## K3TaNb2O9 (space group P4mm)
SevenNet-0 (machine-learned potential) results
conventional cell volume: 202.2 Å³
number of atoms in the cell: 15
volume per atom: 13.48 Å³

## Ta$_3$Zn (space group Pm$\bar{3}$n)
PET-MAD-S 1.6 (machine-learned potential) results
conventional cell volume (Z = 2): 135.3 Å³
volume per atom: 16.91 Å³

## InSn (space group C2/m)
DFT (PBEsol) results
conventional cell volume: 103.4 Å³
number of formula units Z: 2

## α-beryllium oxide
r2SCAN, at 300 K with vibrations results
conventional cell volume (Z = 2): 27.84 Å³
volume per atom: 6.960 Å³

## YAl$_3$C$_3$ (space group P6$_3$/mmc)
r2SCAN meta-GGA results
conventional cell volume: 175.0 Å³
number of formula units Z: 2

## Pd9CdIn2 (space group P-3m1)
DFT-LDA results
conventional cell volume (Z = 1): 182.6 Å³
volume per atom: 15.22 Å³

## LaMgSi (space group I4$_1$md)
r2SCAN meta-GGA results
conventional cell volume: 307.7 Å³
number of atoms in the cell: 12
volume per atom: 25.64 Å³

## CaCu5-type lanthanum pentanickel (space group P6/mmm)
AM05 results
conventional cell volume: 81.78 Å³
number of atoms in the cell: 6

## Sr$_2$PbTi$_3$O$_9$ (space group P4/mmm)
PET-OMat-S (machine-learned potential) results
conventional cell volume (15 atoms): 185.2 Å³
volume per atom: 12.35 Å³

## SnGeSe2 (space group R-3m)
PET-OMat-S (machine-learned potential) results
conventional cell volume (hexagonal axes): 302.4 Å³
number of formula units Z: 3

## Ag$_2$GaAl$_2$ (space group I4/mmm)
r2SCAN+rVV10 results
conventional cell volume (Z = 2): 164.8 Å³

## Ge$_4$SSe$_3$ (space group Cmmm)
r2SCAN meta-GGA results
conventional cell volume: 344.2 Å³
number of formula units Z: 2
volume per atom: 21.51 Å³